| Compound | Symmetry | Case | Functional | WGP extinction ratio at 365 nm [dB] | WGP transmission T (λ = 365 nm) [%] |
|---|---|---|---|---|---|
| Ca3LaSn4 | Pmm2 | gap: HSE06, wavelength: 365, period: 100, width: 30, height: 150 | Meep, on r2SCAN | 27.4 | 66 |
| Ag$_{2}$ZrAl | Fm-3m | - | Meep, on r2SCAN | 34.7 | 64 |
| Sr$_{4}$Fe$_{4}$O$_{11}$ | Cmmm | - | Meep, on r2SCAN with the gap of HSE06 | 17.1 | 71 |
| BeTi$_{2}$O$_{3}$ | P-62m | - | Meep, on r2SCAN+U with the gap of HSE06 | 15.8 | 68 |
| CaCu$_{2}$O$_{4}$ | I4$_{1}$/a | gap: HSE06, wavelength: 365, period: 100, width: 30, height: 150 | Meep, on r2SCAN with the gap of HSE06 | 15.5 | 75 |